Computed values

Ga2AlSb2As in P3m1
functional: GGA-PBE
unit cell volume: 334.3 Å³
number of atoms in the cell: 12

copper silicide (Cu3Si) in I4/mmm
functional: PET-MAD-S 1.6 (machine-learned potential)
unit-cell volume: 92.87 Å³
number of formula units Z: 2

scheelite-type NH4ReO4
functional: r²SCAN+rVV10
unit cell volume: 432.8 Å³
number of formula units Z: 4

antifluorite Li2Te
functional: r²SCAN+rVV10
conventional cell volume (Z = 4): 272.2 Å³
volume per atom: 22.68 Å³

HSi2O3Cl in P1
functional: optB86b-vdW
volume of the unit cell: 118.4 Å³
number of formula units Z: 1
volume per atom: 16.91 Å³

thallium manganese plutonium bromide (TlMnPuBr6) in P-31c
functional: r²SCAN+U
volume of the conventional unit cell: 651.1 Å³
number of atoms in the cell: 18

KMg2InCl6 in P21/m
functional: HSE06+D3
conventional cell volume: 464.2 Å³
number of atoms in the cell: 20
volume per atom: 23.21 Å³

gallium aluminum nitride (GaAl2N3) in I-4m2
functional: GGA-PBEsol
unit cell volume (12 atoms): 129.2 Å³

CuNi5Zn2 in I4/mmm
functional: r²SCAN
unit cell volume: 178.0 Å³
number of atoms in the cell: 16

Na2Be2AsP in P4mm
functional: r²SCAN
cell volume (6 atoms): 98.70 Å³

gallium vanadium oxide (GaVO4) in P-1
functional: r²SCAN
conventional cell volume (12 atoms): 117.0 Å³

barium holmium iron oxide (BaHoFe2O5) in P4/mmm
functional: GGA-PBE
volume of the unit cell (9 atoms): 115.2 Å³